Cd₃VCl₈ in R3̄m, #166 by HSE06 -> calculated smallest direct gap 3.21 eV
SrAl12O19 in P63/mmc, neutral Sr vacancy, Sr-rich by r²SCAN -> formation energy without structural relaxation 11.34 eV
MgP2 in Pna21 by LDA -> formation energy from the elements -0.37 eV/atom
La2GeSe in Pmmn by r2SCAN+rVV10 -> main component V_zz of the EFG tensor at Ge 2.67 ×10²¹ V/m², EFG asymmetry parameter η at the Ge site 0.05, magnitude of e²qQ/h at the Ge site 12.6 MHz, highest-frequency Ge NQR line 2.11 MHz, main component V_zz of the EFG tensor at Se 1.61 ×10²¹ V/m², EFG asymmetry parameter η at the Se site 0.38
NbFe2Ir in P4/mmm by r2SCAN + spin-orbit coupling -> orbital contribution to the Fe magnetic moment with spins oriented along the c axis 0.051 μB, Fe orbital moment for magnetization along the a axis 0.079 μB
half-Heusler HfNiSn in F-43m by HSE06+D3 -> calculated smallest direct gap 1.49 eV, theoretical density 10.99 g cm⁻³, energy above the lowest-energy combination of other phases -147 meV atom⁻¹ [measured: density = 10.5 g/cm³ (AgAsMg type, powder, X-ray density)]
hexagonal FeInO3 in P63/mmc, at 300 K by r2SCAN+U -> Λ_median of heat-carrying phonons 75 nm, κ-weighted median phonon speed 3.4 km s⁻¹, median lifetime of heat-carrying phonons 17 ps
ZrGeTe₄ in Cmc2₁, #36 by r2SCAN + spin-orbit coupling (remark: The undoped crystal's own electrons and holes change the coefficient by 10 μV/K or more up to 10¹⁹ per cm³ at 600 K and up to 10¹⁹ at 900 K, and the second set's often at heavier doping and lower temperature too. Those values, of which some even have their sign reversed, hang on the gap, and on giving electrons and holes the same relaxation time. r2SCAN usually makes a gap too narrow. HSE06 gives these bands a gap of 0.62 eV) -> intrinsic conductivity per unit relaxation time (σ/τ) at T = 300 K 0.00081 ×10¹⁸ per Ω m s, intrinsic conductivity per unit relaxation time (σ/τ) at T = 600 K 0.093 ×10¹⁸ per Ω m s, intrinsic conductivity per unit relaxation time (σ/τ) at T = 900 K 0.60 ×10¹⁸ per Ω m s